Simulation summary

crystal; space group; functional; states at the Fermi level per eV per atom of its element (Pt 5d); states at the Fermi level per eV per atom of its element (B 2p)
B2 Pt3; R-3c; r2SCAN meta-GGA; 0.097; 0.092